Calculated properties

Ra4S3O [C2/m] by PET-MAD-S 1.6 (machine-learned potential) (remark: doubtful: it relaxed to a cell whose proportions differ from the given one's by over 8%) → unit cell volume 532.2 Å³, number of formula units Z 2
La2PtAl3 [R-3m] by PET-MAD-S 1.6 (machine-learned potential) → cell volume (hexagonal axes) 377.0 Å³, number of atoms in the cell 18
rhombohedral Hf2V2C3N [#166] by r2SCAN meta-GGA → unit cell volume (hexagonal axes, Z = 3) 252.6 Å³
Zr3VCo2 [Fmm2] by PET-OMat-S (machine-learned potential) → conventional cell volume (24 atoms) 405.5 Å³, volume per atom 16.90 Å³
Ti4VN5 [Immm] by r2SCAN meta-GGA → unit-cell volume (Z = 2) 187.0 Å³
tetragonal zirconium molybdenum carbide Zr3MoC4 [#139] by MS1 → volume of the conventional unit cell (16 atoms) 195.8 Å³
LaClBrI [R3m] by rVV10 → unit cell volume (hexagonal axes, Z = 3) 414.3 Å³
tetragonal LaCo2GeP [#107] by r2SCAN meta-GGA → cell volume 163.2 Å³, number of atoms in the cell 10, volume per atom 16.32 Å³
orthorhombic zinc tin oxide ZnSnO3 [#38] by GGA-PBEsol → unit-cell volume 166.1 Å³, number of formula units Z 2, volume per atom 16.61 Å³
C15 Au2Bi by GGA-PBE → unit-cell volume 527.1 Å³, number of formula units Z 8
tetragonal PtZn3 intermetallic [#139] by optB88-vdW → conventional cell volume 112.4 Å³, number of formula units Z 2
orthorhombic sodium gadolinium telluride NaGd2Te3 [#71] by r2SCAN meta-GGA → conventional cell volume 371.4 Å³, number of atoms in the cell 12